Calculations on the (011) facet of silver manganese phosphate (space group P-1) (outermost layer 4 O, subsurface Mn, from the bulk band edges) with r2SCAN+U yield a surface electron affinity χ of 4.2 eV. With HSE06, we obtain for the (001) facet of strontium zincate (space group Pnma) (outermost layer O, subsurface SrZn, from the bulk band edges) a surface electron affinity χ of 2.5 eV. With r2SCAN+rVV10, we obtain for the (130) facet of K2NaInSb2 (potassium sodium indium antimonide) (space group Cmce) (outermost layer K, subsurface Sb, K, NaIn, Sb, K and Sb, from the bulk band edges) a surface electron affinity χ of 1.8 eV. With rev-vdW-DF2, we obtain for the (010) surface of AuGaS2 (space group Cc) (16.8 Å film) a surface electron affinity χ of 4.4 eV. With HSE06, we obtain for the (101) surface of NaReO4 (space group I41/a) (ending in O over O, Re and O, from the bulk band edges) a surface electron affinity χ of 5.0 eV. With HSE06, we obtain for the (11-20) facet of ordered In0.2Al0.8As0.8Sb0.2 (space group R3m) (8.3-Å-thick slab) a surface electron affinity χ of 3.9 eV. With r2SCAN+rVV10, we obtain for the (101) facet of ZrP2S7 (space group Fddd) (outermost layer S, subsurface S, from the bulk band edges) a surface electron affinity χ of 4.6 eV. With r²SCAN, we obtain for the (101) facet of Ba2CuO3 (barium copper oxide) (space group Immm) (outermost layer Ba, subsurface O, from the bulk band edges) (remark: The ionisation energy lies outside the usual range, so it may be wrong) a surface electron affinity χ of 0.6 eV. Calculations on the (110) surface of ZnAl2GeN4 (space group I-42m) (ending in ZnGeN2 over N, from the bulk band edges) with r²SCAN yield a surface electron affinity χ of 3.1 eV. With HSE06, we obtain for the (111) facet of Cu2ZnO4 (copper zinc oxide) (space group Fd-3m) (outermost layer Cu, subsurface Zn, from the bulk band edges) a surface electron affinity χ of 2.7 eV. With HSE06, we obtain for the (010) facet of CaMgB14 (calcium magnesium boride) (space group Imma) (outermost layer a half-occupied layer of CaMg, subsurface B, from the bulk band edges) a surface electron affinity χ of 2.5 eV. With HSE12s, we obtain for a sheet of γ′-GaSe (space group R-3m) (1 layer) a surface electron affinity χ of 3.5 eV. Experimentally, GaSe (phase not stated) has a surface electron affinity of 3.35 eV.